Computed values

| compound | symmetry | method | remark | result |
|---|---|---|---|---|
| ZrTiV2Co4Si4 | Pm | DFT (r2SCAN) | - | cell volume (12 atoms) 152.8 Å³; volume per atom 12.74 Å³ |
| trigonal KGaBiH | P3m1 | r2SCAN50 | - | unit cell volume 101.7 Å³; number of atoms in the cell 4 |
| hexagonal InAlO$_{3}$ | P6$_{3}$/mmc | DFT (PBEsol) | - | cell volume V 109.5 Å³; number of formula units Z 2; volume per atom 10.95 Å³ |
| cubic YMgIr$_{4}$ | F$\bar{4}$3m | DFT (r2SCAN) | - | conventional cell volume (Z = 4) 410.9 Å³ |
| InGa2As3 | P3m1 | r2SCAN+rVV10 | - | volume of the conventional unit cell 146.4 Å³; number of atoms in the cell 6 |
| trigonal La$_{4}$Sn$_{2}$BrCl$_{3}$ | P$\bar{3}$m1 | r2SCAN+rVV10 | - | cell volume V 626.0 Å³; number of formula units Z 2; volume per atom 31.30 Å³ |
| monoclinic Pt$_{6}$Mn$_{5}$Fe | C2/m | DFT (r2SCAN) | not the ground state | unit cell volume (24 atoms) 361.8 Å³; volume per atom 15.08 Å³ |
| α-PbO2-type SnO$_{2}$ | Pbcn | DFT (r2SCAN) | - | unit cell volume (12 atoms) 142.4 Å³ |
| orthorhombic Sc$_{2}$Co$_{3}$Al$_{9}$ | Cmcm | DFT (PBE) | - | conventional cell volume 837.2 Å³; number of formula units Z 4 |
| Cd2HgZnSe3S | Pmm2 | DFT (PBEsol) | - | volume of the unit cell 206.2 Å³; number of formula units Z 1; volume per atom 25.77 Å³ |
| tetragonal Pt$_{5}$Au | P4/mmm | r2SCAN+rVV10 | - | unit cell volume 92.67 Å³; number of atoms in the cell 6 |
| trigonal Si$_{2}$O$_{3}$Cl$_{2}$ | P321 | optB86b-vdW | - | cell volume V 160.7 Å³; number of formula units Z 1 |
| La6CrSn2S14 | P1 | DFT (r2SCAN) | - | unit cell volume 562.1 Å³; number of atoms in the cell 23 |
| tetragonal CsInSe$_{2}$ | I4/mcm | r2SCANh | - | volume of the unit cell 541.3 Å³; number of atoms in the cell 16; volume per atom 33.83 Å³ |
| monoclinic CuPuCl$_{6}$ | C2/m | r2SCAN+rVV10 | - | unit cell volume 409.1 Å³; number of atoms in the cell 16; volume per atom 25.57 Å³ |
| cubic TaAl$_{10}$ | Fd$\bar{3}$m | DFT (r2SCAN) | - | cell volume (176 atoms) 3110 Å³ |